Fe2Se3 in C2/m was studied in DFT-r2SCAN, where its Fe RMS displacement per axis at 298 K equals 0.123 Å and its Se RMS displacement per axis at 298 K equals 0.103 Å.
Al₂FeTeO₈ in Cmmm, #65 was studied in r2SCAN+U, where its Fe RMS displacement per axis at 298 K equals 0.046 Å, its Al RMS displacement per axis at 298 K equals 0.057 Å, its Te RMS displacement per axis at 298 K equals 0.044 Å and its O RMS displacement per axis at 298 K equals 0.063 Å.
Sn₄Pd in Ccce, #68 was studied in DFT-r2SCAN, where its Pd RMS displacement per axis at 298 K equals 0.099 Å and its Sn RMS displacement per axis at 298 K equals 0.113 Å.
Within r2SCAN+U, MoTaCa₂O₆ in P2₁/c, #14 is found to have a Ca RMS displacement per axis at 298 K of 0.082 Å, a Ta RMS displacement per axis at 298 K of 0.053 Å, a Mo RMS displacement per axis at 298 K of 0.053 Å and an O RMS displacement per axis at 298 K of 0.080 Å.
Within DFT-r2SCAN, K2SnO3 in Pnma is found to have a K RMS displacement per axis at 298 K of 0.132 Å, a Sn RMS displacement per axis at 298 K of 0.085 Å and an O RMS displacement per axis at 298 K of 0.126 Å.
Within DFT-r2SCAN, HoAsSe in Pnma, #62 is found to have a Ho RMS displacement per axis at 298 K of 0.076 Å, an As RMS displacement per axis at 298 K of 0.082 Å and a Se RMS displacement per axis at 298 K of 0.075 Å.
Within DFT-r2SCAN, WAlInO₆ in P-31c, #163 is found to have an In RMS displacement per axis at 298 K of 0.065 Å, an Al RMS displacement per axis at 298 K of 0.065 Å, a W RMS displacement per axis at 298 K of 0.056 Å and an O RMS displacement per axis at 298 K of 0.071 Å.
platinum(IV) sulfide in R-3m, #166 was studied in r2SCAN+rVV10, where its Pt RMS displacement per axis at 298 K equals 0.085 Å and its S RMS displacement per axis at 298 K equals 0.095 Å.